First-principles data

compound  symmetry  case  functional  remark  result  observed
Ca4AuCu  I422  -1% biaxial strain in the (001) plane  HSE06  -  electronic DOS in a window of about ±0.2 eV centered on the Fermi energy 0.579 states/eV per atom; E_strained − E_unstrained 0.961 meV atom⁻¹; avg. in-plane stress (+ = tension) -0.700 GPa  -
Al₂Y₆CN  P4/mmm  -  HSE06  -  electronic DOS in a window of about ±0.2 eV centered on the Fermi energy 0.234 states/eV per atom  -
Zn₃Pd₂  P3̄m1  (0001) biaxial strain, ε = +3%  TM  -  electronic DOS in a window of about ±0.2 eV centered on the Fermi energy 0.373 states/eV per atom; E_strained − E_unstrained 15.40 meV atom⁻¹; avg. in-plane stress (+ = tension) 5.692 GPa  -
CuW₂Ta₂  C2/m  -  r²SCAN+SOC  -  electronic DOS in a window of about ±0.2 eV centered on the Fermi energy 0.812 states/eV per atom  -
AlB2-type NbB₂  P6/mmm  applied [112̄0]–[0001] shear of +3%  r2SCAN  -  electronic DOS in a window of about ±0.2 eV centered on the Fermi energy 0.336 states/eV per atom; mean magnitude of the group velocity on the Fermi surface 8.393 10⁵ m/s; E_strained − E_unstrained 6.005 meV atom⁻¹; τ_shear 6.886 GPa  -
Ir₄FeCr₄  Imm2  -  PBEsol  doubtful: the average over energy may be far from the value at the Fermi level itself, and can even change the other way  electronic DOS in a window of about ±0.2 eV centered on the Fermi energy 1.191 states/eV per atom  -
B20 MnSi  -  (001) biaxial strain, ε = +2.25%  v2-sregTM  -  electronic DOS in a window of about ±0.2 eV centered on the Fermi energy 0.701 states/eV per atom; spin polarization near EF 10.90 %; maximum atom-resolved spin moment 1.960 Bohr magnetons  unstrained MnSi (B20, P213): ordered moment = 0.4 μB (for Mn, approximate, low-temperature helical phase)
Co₅Fe  P6̄2m  (101̄0) slab, slab thickness = 7.4 Å  PBEsol  -  electronic DOS in a window of about ±0.2 eV centered on the Fermi energy 0.984 states/eV per atom; spin polarization near EF -66.19 %; maximum atom-resolved spin moment 2.491 Bohr magnetons  -
Ir₂EuSi₂  I4/mmm  (100) slab, slab thickness = 4.1 Å  r2SCAN  -  electronic DOS in a window of about ±0.2 eV centered on the Fermi energy 0.905 states/eV per atom; spin polarization near EF 45.99 %; maximum atom-resolved spin moment 6.489 Bohr magnetons  -
Al₃RhCu₂  P4/mmm  -  r²SCAN+rVV10  -  electronic DOS in a window of about ±0.2 eV centered on the Fermi energy 0.330 states/eV per atom  -
VCu₂S₄  P4̄2m  (001) biaxial strain, ε = +1.6%  rVV10  -  electronic DOS in a window of about ±0.2 eV centered on the Fermi energy 0.809 states/eV per atom; E_strained − E_unstrained 3.407 meV atom⁻¹; avg. in-plane stress (+ = tension) 1.517 GPa  -
Co₂LiSi  Fm3̄m  in the LiRh₂Si lattice  AM05  -  electronic DOS in a window of about ±0.2 eV centered on the Fermi energy 0.826 states/eV per atom; mean magnitude of the group velocity on the Fermi surface 2.966 10⁵ m/s; maximum atom-resolved spin moment 0.000 Bohr magnetons  -
AlPd₂Mn  I4/mmm  in the MnPd₂Ga lattice  r2SCAN  -  electronic DOS in a window of about ±0.2 eV centered on the Fermi energy 0.400 states/eV per atom; mean magnitude of the group velocity on the Fermi surface 5.958 10⁵ m/s; spin polarization near EF -17.26 %; maximum atom-resolved spin moment 3.929 Bohr magnetons  unstrained AlPd2Mn (phase not stated): ordered moment = 4.4 μB (for Mn, disordered, neutron diffraction)
PbO₂  C2/m  P = 12 GPa  PBEsol  -  electronic DOS in a window of about ±0.2 eV centered on the Fermi energy 0.195 states/eV per atom  -
Ag₃RuSc₄  P4/mmm  (110) slab, slab thickness = 4.6 Å  HSE06  -  electronic DOS in a window of about ±0.2 eV centered on the Fermi energy 0.654 states/eV per atom  -
Zn₆Au₂Mg  C2/m  -  HSE06  -  electronic DOS in a window of about ±0.2 eV centered on the Fermi energy 0.237 states/eV per atom  -
FeNi3S4  P-43m  +3% biaxial strain in the (001) plane, other dimensions held  r2SCAN  -  electronic DOS in a window of about ±0.2 eV centered on the Fermi energy 0.531 states/eV per atom; spin polarization near EF 54.81 %; maximum atom-resolved spin moment 2.077 Bohr magnetons  -
SnZnRhIr  F4̄3m  (110) slab, slab thickness = 11.0 Å  r²SCAN+SOC  -  electronic DOS in a window of about ±0.2 eV centered on the Fermi energy 0.441 states/eV per atom  -
GaZnLa  Imm2  -  HISS+SOC  -  electronic DOS in a window of about ±0.2 eV centered on the Fermi energy 0.356 states/eV per atom  -
Cu₂Ag  I4/mmm  (110) slab, slab thickness = 9.6 Å  PBEsol  -  electronic DOS in a window of about ±0.2 eV centered on the Fermi energy 0.263 states/eV per atom  -
CrSi  P213  -  OFR2  -  electronic DOS in a window of about ±0.2 eV centered on the Fermi energy 1.028 states/eV per atom  -
Ni₃Sb₂  Ibam  in the Pd₃Sb₂ lattice  r2SCAN  -  electronic DOS in a window of about ±0.2 eV centered on the Fermi energy 0.538 states/eV per atom  -
VS  Pnma  (001) biaxial strain, ε = -0.5%  vdW-DF2  -  electronic DOS in a window of about ±0.2 eV centered on the Fermi energy 0.894 states/eV per atom; E_strained − E_unstrained 0.678 meV atom⁻¹; avg. in-plane stress (+ = tension) -0.886 GPa  -
BiCuSb  I4mm  in the CuInSb lattice  TASK  -  electronic DOS in a window of about ±0.2 eV centered on the Fermi energy 0.483 states/eV per atom  -
Rh₂V  Pnma  (100) slab, slab thickness = 10.3 Å  PBEsol  -  electronic DOS in a window of about ±0.2 eV centered on the Fermi energy 1.061 states/eV per atom  -
PtIr₂  P3̄m1  (0001) slab, slab thickness = 6.7 Å  r2SCAN  -  electronic DOS in a window of about ±0.2 eV centered on the Fermi energy 1.558 states/eV per atom  -
SnNi₂Te₂  -  nanosheet, two monolayers in the same orientation, tellurium above tellurium  rev-vdW-DF2  -  electronic DOS in a window of about ±0.2 eV centered on the Fermi energy 0.645 states/eV per atom  -
Nb₂W₅Ta  I4/mmm  -  LDA  -  electronic DOS in a window of about ±0.2 eV centered on the Fermi energy 0.430 states/eV per atom  -
niggliite (SnPt)  -  -  LDA (VWN)  -  electronic DOS in a window of about ±0.2 eV centered on the Fermi energy 0.369 states/eV per atom; mean magnitude of the group velocity on the Fermi surface 9.689 10⁵ m/s  -
BiZrSc  -  (001) surface slab, ca. 8 Å thick, in the ordered crystal's own setting, outermost Sc sites occupied by Li  HSE06  -  electronic DOS in a window of about ±0.2 eV centered on the Fermi energy 0.686 states/eV per atom  -
LiRuBi2O6  R3  -  LDA  not the ground state  electronic DOS in a window of about ±0.2 eV centered on the Fermi energy 0.556 states/eV per atom; spin polarization near EF -6.71 %; maximum atom-resolved spin moment 0.744 Bohr magnetons  -
Zn₂SrBaGe₂  P3̄m1  -  rSCAN  -  electronic DOS in a window of about ±0.2 eV centered on the Fermi energy 0.196 states/eV per atom  -